Within DFT-PBEsol, Th3Pt5H [P-62m] is found to have a conventional cell volume of 171.9 Å³ and a number of atoms in the cell of 9.
K3PaU3S8 [No. 166] was studied in r2SCAN+rVV10, where its unit cell volume (hexagonal axes) equals 1278 Å³ and its number of formula units Z equals 3.
Within MACE-MPA-0 (machine-learned potential), ScInTe2 [R3m] is found to have a unit cell volume (hexagonal axes, 12 atoms) of 377.3 Å³ and a volume per atom of 31.44 Å³.
kyawthuite (BiSbO4) was studied in optB88-vdW, where its unit cell volume equals 321.1 Å³, its number of formula units Z equals 4 and its volume per atom equals 13.38 Å³.
Cu2ZrP2 [No. 164] was studied in MACE-MPA-0 (machine-learned potential), where its volume of the unit cell equals 77.68 Å³ and its number of atoms in the cell equals 5.
YTl [No. 166] was studied in DFT-PBEsol, where its unit-cell volume (hexagonal axes) equals 156.1 Å³ and its number of atoms in the cell equals 6.
Within DFT-r2SCAN, ZrPd3 [No. 139] is found to have a conventional cell volume (8 atoms) of 128.9 Å³.
Within PET-OMat-S (machine-learned potential), cubic SrSi2 is found to have a unit cell volume of 282.3 Å³, a number of atoms in the cell of 12 and a volume per atom of 23.53 Å³.
PbTiO3 [No. 38] was studied in CHGNet 0.3.0 (machine-learned potential), where its conventional cell volume equals 130.4 Å³ and its number of formula units Z equals 2.
Within HSE03, Fe2O5 [No. 12] (remark: not the ground state; doubtful) is found to have a cell volume V (14 atoms) of 149.5 Å³.
Within DFT-r2SCAN, Ag3AlF6 [No. 225] is found to have a cell volume (40 atoms) of 554.0 Å³ and a volume per atom of 13.85 Å³.
Within SevenNet-0 (machine-learned potential), GdOF [No. 129] is found to have a unit cell volume (Z = 2) of 75.15 Å³.
Within DFT-PBE, BaCaHf2O6 [No. 121] is found to have a unit cell volume of 279.2 Å³ and a number of formula units Z of 2.
KNa2Au3As2 [No. 166] was studied in DFT-PBEsol, where its volume of the unit cell (hexagonal axes) equals 563.3 Å³, its number of atoms in the cell equals 24 and its volume per atom equals 23.47 Å³.
BePb2S2Se [P3m1] was studied in DFT-PBE, where its unit-cell volume equals 165.0 Å³ and its number of atoms in the cell equals 6.
Mn7Pd9 [No. 139] was studied in DFT-PBEsol, where its unit-cell volume equals 448.2 Å³ and its number of atoms in the cell equals 32.